Calculated properties

IrTe2 [Pa-3], (100) surface by learned potential, on a structure that it relaxed and DFT didn't → adsorption energy of CO by a learned potential, on a structure that it relaxed and DFT didn't -1.20 eV